Crystal  Symmetry  Functional  Result
N-Nb2O5  -  r2SCAN+rVV10  magnetic moment 0.00 μB/formula unit
NbTa2Fe3  P4/mmm  hybrid DFT (HSE06)  total spin moment 3.16 μB/formula unit